DFT results

1. KTcCl3 (C2/c): r²SCAN and r²SCAN+rVV10 highest longitudinal-optic (LO) polar mode frequency 401 cm⁻¹
2. AlGa<sub>3</sub>Se<sub>4</sub>F<sub>4</sub> (P3m1, no. 156): r²SCAN+D3(BJ) theoretical bandgap energy 3.3 eV
3. a-Sb<sub>21</sub>Si<sub>15</sub>Te<sub>64</sub>: r²SCAN+rVV10 (remark: a learned potential made the glass) specific mass 5.18 g/cm3
4. AgCu<sub>4</sub>F<sub>8</sub> (C2/m, no. 12): r²SCAN+U silver 4d occupation number per atom 10, silver 4d band centre (filled states only, Fermi level at zero) -2.59 eV, copper 3d occupation number per atom 9.3, copper 3d band centre (filled states only, Fermi level at zero) -4.30 eV, fluorine 2p occupation number per atom 5.7, fluorine 2p band centre (filled states only, Fermi level at zero) -5.92 eV
5. HgMn<sub>4</sub>PaS<sub>8</sub> (R3m, no. 160): r2SCAN net magnetic moment μ 0.6 Bohr magnetons per atom
6. LiPuBr<sub>5</sub> (C2/c, no. 15): r²SCAN+rVV10 modulus of the Pu atomic spin moment with SO coupling 3.84 μ_B, net spin moment μ<sub>S</sub> from a spin-orbit calculation 3.87 μB per formula unit
7. ScGa<sub>35</sub>Se<sub>36</sub> (P3m1, no. 156): HSE06+D3 cell volume per atom 24 Å3/atom
8. Ca<sub>5</sub>GeBr<sub>12</sub> (C2/m, no. 12): r²SCAN+rVV10 (remark: without LO-TO splitting) maximum zone-center phonon frequency (no LO-TO splitting) 249 cm⁻¹
9. CoPt<sub>3</sub> (C2/m, no. 12): PBEsol (remark: without LO-TO splitting) maximum zone-center phonon frequency (no LO-TO splitting) 218 cm⁻¹
10. Ba<sub>2</sub>MnSe<sub>3</sub> (Pnma, no. 62): r2SCAN 1/α at 30.4 nm (TDDFT) 72.9 nm, 1/α at 58.4 nm (TDDFT) 8.9 nm, R(30.4 nm) from TDDFT 0.36 %, R(58.4 nm) from TDDFT 10.0 %
11. C<sub>12</sub>H<sub>8</sub>CuIN<sub>2</sub> (P-1, no. 2): r²SCAN+rVV10 EFG V<sub>zz</sub> (Cu) 6.13 ×10²¹ V/m², EFG asymmetry parameter η at the Cu site 0.26, magnitude of the Cu quadrupole coupling constant 32.6 MHz, highest Cu NQR frequency 16.5 MHz, EFG V<sub>zz</sub> (I) 33.0 ×10²¹ V/m², EFG asymmetry parameter η at the I site 0.32
12. ZrAg<sub>2</sub>Au (I4/mmm, no. 139): PBEsol lowest zone-centre optic mode frequency (negative when imaginary) 105.3 cm⁻¹
13. Ag<sub>2</sub>In<sub>2</sub>SeS<sub>3</sub> (C2, no. 5): r²SCAN+rVV10 and r²SCAN band center of the strongest IR absorption 317 cm⁻¹, absolute infrared intensity of the most intense band 368 km/mol, total infrared intensity 1924 km/mol, highest longitudinal-optic (LO) polar mode frequency 342 cm⁻¹
14. Tm<sub>3</sub>B<sub>5</sub>O<sub>12</sub> (Pmna, no. 53), O interstitial (O<sub>i</sub>), in the growth that favours it most: r²SCAN with HSE06 band edges formation energy ΔE<sub>f</sub> with the Fermi level at the center of the bandgap 3.23 eV
15. VMnIrZn (F-43m, no. 216): r2SCAN imaginary dielectric function ε<sub>2</sub> (interband only) at 3 eV 20, imaginary dielectric function ε<sub>2</sub> (interband only) at 5 eV 8.5
16. CeCdTl (P6<sub>3</sub>/mmc, no. 194): r2SCAN maximum spin moment within an atomic sphere 1.26 μ_B
17. IrP<sub>2</sub> (P2<sub>1</sub>/c, no. 14): r²SCAN+rVV10 incompressibility 213 GPa
18. CeThSn<sub>6</sub> (P4/mmm, no. 123): r2SCAN N(E<sub>F</sub>) including spin-orbit coupling 0.73 per eV per atom
19. Sc<sub>3</sub>Ni<sub>2</sub>Zn (P4/mmm, no. 123), +2.4% biaxial strain in the (100) plane, other dimensions held: r2SCAN lowest zone-centre optic mode frequency (negative when imaginary) 87.30 cm⁻¹
20. Na<sub>2</sub>ZnSiTe<sub>4</sub> (I-42m, no. 121): HSE06 theoretical bandgap energy 1.1 eV
21. SrAg<sub>4</sub>Bi<sub>3</sub>MnCr<sub>15</sub>O<sub>56</sub> (P1, no. 1): r2SCAN net magnetic moment μ 0.0 Bohr magnetons per atom
22. BaZrO<sub>3</sub> (R-3c, no. 167), K substituting for Ba (K<sub>Ba</sub>), in the growth that favours it most: r²SCAN with HSE06 band edges (remark: further charges may be stable) formation energy E<sub>f</sub> of the defect with charge -1 for a Fermi level at the top of the valence band 1.66 eV
23. Ba<sub>2</sub>BeNpSe<sub>5</sub> (Cmc2<sub>1</sub>, no. 36): r²SCAN+rVV10 theoretical bandgap energy 1.1 eV
24. BaAgMgF6 (C2/m): r2SCAN T<sub>MFA</sub> 36 K, θ<sub>CW</sub> -36 K, energy span of the magnon dispersion 19 meV, maximum magnon propagation speed 10 km/s, lowest magnon propagation speed 0.47 km/s
25. C<sub>18</sub>H<sub>12</sub>CuN<sub>6</sub>S<sub>4</sub> (P-1, no. 2): r²SCAN+rVV10 bandgap pressure coefficient α<sub>P</sub> -19.4 meV/GPa, theoretical bandgap volume deformation potential α<sub>V</sub> 0.28 eV, theoretical hydrostatic deformation potential of the lowest direct gap (dE/d ln V) -0.35 eV, inverse volume compressibility 14.4 GPa
26. Sc<sub>4</sub>RhPt<sub>2</sub>Pd (R-3m, no. 166): OFR2 density of electronic states g(E) within roughly 0.4 eV on either side of the Fermi level 0.586 states/eV per atom
27. ScInW2O8 (P-3m1), at 2 GPa: r2SCAN static dielectric constant κ 14
28. Ca<sub>4</sub>AsP<sub>7</sub> (Cm, no. 8): MACE-MPA-0 (machine-learned potential) (remark: doubtful: the cell and its end members may not have kept one structure) alloy formation enthalpy from the P21/m parent compounds CaAs<sub>2</sub> and CaP<sub>2</sub> 6.047 meV per atom
29. Ga<sub>2</sub>Al (P4/mmm, no. 123): r2SCAN ΔE<sub>f</sub> 0.1 eV per atom
30. Sc3GeSe2 (Immm): r2SCAN average phonon frequency of the Sc atoms 190 cm⁻¹, average phonon frequency of the Ge atoms 180 cm⁻¹, average phonon frequency of the Se atoms 152 cm⁻¹
31. Pt<sub>4</sub>Si (I4/m, no. 87): r2SCAN width of the photon-energy range with hyperbolic dispersion 0.00 eV, ⟨ε<sub>2</sub>^inter⟩ (800–2500 nm) 37
32. BaAu(HF<sub>2</sub>)F<sub>4</sub> (P-1, no. 2): r2SCAN magnitude of the H quadrupole coupling constant 0.046 MHz, highest H NQR frequency 0.035 MHz